Fe3 Hf2 Ir1 in P6$_{3}$/mmc by r2SCAN meta-GGA → EFG asymmetry parameter η at the Hf site 0.00, iron electric field gradient (V$_{zz}$) -2.86 ×10²¹ V/m², EFG asymmetry parameter η at the Fe site 0.48
Ir4 Ni1 in R-3m by r2SCAN meta-GGA → EFG asymmetry parameter η at the Ni site 0.00
Ru1 Ti2 Zn1 in P4/mmm by r2SCAN meta-GGA → EFG asymmetry parameter η at the Zn site 0.00, absolute value of the nuclear quadrupole coupling constant of zinc 0.589 MHz, highest Zn NQR frequency 0.177 MHz
LaTiIr in P4/nmm by r2SCAN meta-GGA → EFG asymmetry parameter η at the La site 0.00, titanium electric field gradient (V$_{zz}$) 3.15 ×10²¹ V/m², EFG asymmetry parameter η at the Ti site 0.00
Ir4 Ni1 Rh4 in I4/mmm by r2SCAN meta-GGA → EFG asymmetry parameter η at the Ni site 0.00, rhodium electric field gradient (V$_{zz}$) 1.64 ×10²¹ V/m², EFG asymmetry parameter η at the Rh site 0.37
Hf2 Ir1 V3 in R-3m by r2SCAN meta-GGA → EFG asymmetry parameter η at the Hf site 0.00, vanadium electric field gradient (V$_{zz}$) -1.68 ×10²¹ V/m², EFG asymmetry parameter η at the V site 0.82
Cl2 Hg1 I1 Tl1 in P2$_{1}$/m by r2SCAN+rVV10 → EFG asymmetry parameter η at the Tl site 0.96, iodine electric field gradient (V$_{zz}$) 66.0 ×10²¹ V/m², EFG asymmetry parameter η at the I site 0.07, absolute value of the nuclear quadrupole coupling constant of iodine 1098 MHz, highest I NQR frequency 329 MHz
Cr1 Mg6 O8 V1 in P4/mmm by r2SCAN+U → EFG asymmetry parameter η at the V site 0.00
In1 K2 O6 Pu1 in Fm-3m by r2SCAN+U → EFG asymmetry parameter η at the O site 0.00, absolute value of the nuclear quadrupole coupling constant of oxygen 5.06 MHz, highest O NQR frequency 1.52 MHz
Ba4 Ca5 Sr1 in P4/mmm by r2SCAN meta-GGA → EFG asymmetry parameter η at the Sr site 0.00
Zr2Rh3Ir3 in Pmmm by r2SCAN meta-GGA → EFG asymmetry parameter η at the Zr site 1, absolute value of the nuclear quadrupole coupling constant of zirconium 5.44 MHz, highest Zr NQR frequency 1.44 MHz
BaLa2Ru in R-3m by r2SCAN meta-GGA → EFG asymmetry parameter η at the Ba site 0.00, EFG asymmetry parameter η at the La site 0.00